DFT results

Crystal, Space group, Method, Remark, Magnetic moment per formula unit [μB]
HgCaSr, Pnma, HSE06, -, 0.41
AlIn3P4, P-43m, r2SCAN, -, 0.00
NaNbCl6, P312, r2SCAN+rVV10, -, 0.00
ZnLaNS, P63mc, HSE06, -, 0.00
CoNi3S4, P-43m, WC, -, 1.24
CoCrO4, Cmcm, PBE, -, 0.00
SnTi6Te2, P-62m, PBEsol+SOC, another spin order may be lower, 0.90
FrKMnF5, Pmmm, AK13, -, 0.00
Rh4U3Ge4, Cm, r2SCAN, the magnetic order is undecided, 6.41
CoTlCl3, Pm-3m, r2SCAN+U+rVV10, -, 0.00
ZnPtHo2, Fm-3m, r2SCAN, 4f moments left out, 0.00
SnHgAg2TeSe3, Cm, r2SCANh, -, 0.00
MnGeTeO6, P42nm, r2SCAN+U+rVV10, -, 0.00
FeLaCa2O6, Fm-3m, EV93, not the ground state, 3.0
CrNaTe2, P-3m1, r2SCAN, the magnetic order is undecided, 0.00
SrGe2O5, P-1, HSE06, -, 0.00